Calculated properties

When NiCo2Te4 [C2/m, monoclinic] is calculated with r²SCAN, the Drude plasma frequency is 2.69 eV, the RMS Fermi velocity is 3.88 ×10⁵ m/s, the ρ·λ is 28.3 ×10⁻¹⁶ Ω m², the smallest principal plasma frequency is 1.99 eV, the maximum plasma frequency is 3.39 eV and the resistivity × MFP along the best axis is 18.6 ×10⁻¹⁶ Ω m².

We ran r2SCAN+rVV10 with HSE06 band edges on a vertical In2Se3-oct/InSe heterostructure of monolayers (remark: this method failed a lab check: barrier for holes) and found that its barrier height for holes going from the bottom layer to the top layer is 0.330 eV.

We ran r²SCAN on MnPdPtZn [I-4m2, tetragonal] and found that its V/N is 14.4 Å3/atom.

When CaScBi2 [R-3m, rhombohedral] is calculated with r2SCAN+rVV10, the mean imaginary part of the interband dielectric function from 800 to 2500 nm is 15.

When SrMg2InSn2 [P-3m1, trigonal] is calculated with r²SCAN, the Sr 4d contribution to N(EF) in states per eV per Sr atom is 0.20, the In 5s contribution to N(EF) in states per eV per In atom is 0.42, the In 5p contribution to N(EF) in states per eV per In atom is 0.11, the Sn 5s contribution to N(EF) in states per eV per Sn atom is 0.016 and the Sn 5p contribution to N(EF) in states per eV per Sn atom is 0.70.

We ran r2SCAN+rVV10 on ordered Cs0.5Rb1.5AgAs [Pm, monoclinic] and found that its hole effective mass mh* at 3° from the (100) normal is 2.3 mₑ, its valence-band hole effective mass at an angle of 3° to c is 3.7 mₑ and its hole eff. mass (b direction) is 5.2 mₑ.

When Ti2Sn [P6_3/mmc, hexagonal] (double counting: fixed, bands: pbesol, kelvin: 600) is calculated with PBEsol+DMFT at 600 K with a fixed double counting, the minimum of the magnetic-ion character at the VBM and at the CBM (DMFT, 0 if gapless or if the gap is set by a wide band) is 0.00 %.

We ran r2SCAN+rVV10 on AuSeO4 [P-1] (at 300 K) and found that its CV per unit volume is 2.03 MJ/(m³ K).

When LaTc3O12 [R3c, rhombohedral] is calculated with HSE, the computed bandgap is 4.89 eV.

We ran r²SCAN on HfRu3Al2 [P4/mmm, tetragonal] and found that its hafnium electric field gradient (Vzz) is -2.34 ×10²¹ V/m², its η of the EFG at Hf is 0.00, its modulus of the hafnium nuclear quadrupole coupling e²Qq/h is 190 MHz, its highest nuclear quadrupole resonance frequency of hafnium is 40.8 MHz, its aluminum electric field gradient (Vzz) is -0.48 ×10²¹ V/m² and its η of the EFG at Al is 0.00.

When ordered Al0.5Ga0.5P0.5As0.25Sb0.25 [Pmm2, orthorhombic] is calculated with LDA, the maximum phonon frequency at Γ (simulation cell) is 417.4 cm-1 and the energy of mixing ΔE_mix (reference states: Ga4P2AsSb and Al4P2AsSb, both in space group Pmm2) is 3.343 meV atom⁻¹.

When Ga substituting for Hf (Ga_Hf) in ordered Hf0.5Zr0.5O2 [Pc, monoclinic] (ordered arrangement of the alloy atoms) is calculated with HSE, the (0/-) acceptor level above the valence band is 0.85 eV and the (0/-) acceptor level below the conduction band is 4.73 eV.